ZnPt4Cd3 [I4/mmm, No. 139] by optPBE-vdW -> volume of the conventional unit cell 273.6 Å³, number of atoms in the cell 16, volume per atom 17.10 Å³
SnSSe [I212121] by GGA-PBEsol -> unit-cell volume (Z = 4) 347.5 Å³
LaAg2Si2 [Fmmm] by r²SCAN+SOC -> unit cell volume (20 atoms) 395.2 Å³, volume per atom 19.76 Å³
ZnSiO3 [C2/m] by GGA-PBE -> unit cell volume 196.1 Å³, number of formula units Z 4
ZnCaO2 [Pmmn, No. 59] by rigid-ion Morse (force field) -> conventional cell volume 91.31 Å³, number of formula units Z 2
Ruddlesden-Popper Zr2Ba3S7 [I4/mmm, No. 139] by r²SCAN+rVV10 -> cell volume V 638.6 Å³, number of atoms in the cell 24
D022-Al3Sc by r²SCAN+rVV10 -> unit cell volume 139.9 Å³, number of formula units Z 2
InZn3Ag4Sr2 [P-4m2, No. 115] by r²SCAN -> cell volume 225.2 Å³, number of atoms in the cell 10
Cd2Mn2KP3 [R3m, No. 160] by r²SCAN+rVV10 -> unit cell volume (hexagonal axes, 24 atoms) 531.6 Å³, volume per atom 22.15 Å³
W3ZrB4 [Pmm2, No. 25] by PET-OMAD-S (machine-learned potential) -> cell volume V 86.89 Å³, number of formula units Z 1
WAs [Pnma, No. 62] by GGA-PBEsol -> conventional cell volume (Z = 4) 128.4 Å³, volume per atom 16.05 Å³
SnCN2H5I3 [Amm2] by PBEsol+D3 -> unit cell volume (Z = 2) 469.5 Å³
Na5Cl4Br [R-3m, No. 166] by PET-OMat-S (machine-learned potential) -> volume of the conventional unit cell (hexagonal axes) 719.1 Å³, number of formula units Z 3
BPS4 [I222] by r²SCAN -> unit cell volume 285.2 Å³, number of atoms in the cell 12, volume per atom 23.77 Å³
MgF2 [P42/m, No. 84] by GGA-PBE -> cell volume (Z = 6) 314.8 Å³, volume per atom 17.49 Å³
U3PbO8 [P-1, No. 2] by r²SCAN+U -> cell volume 165.6 Å³, number of atoms in the cell 12